DFT results

| Compound | Space group | Theory | States at the Fermi level [per eV per atom] |
|---|---|---|---|
| CoIr3 | P-6m2, hexagonal | DFT-r2SCAN | 0.91 |
| Nb2PdSe2S4 | C2/m, monoclinic | r2SCAN+rVV10 | 0.16 |